When C4H3KN2O4 (C2/c) is calculated with r²SCAN+rVV10, the hole effective mass at 37° from the c* axis is 6.9 m0, the m_h* (∥ b) is 20 m0 and the m_h at 37° to [100] is 48 m0.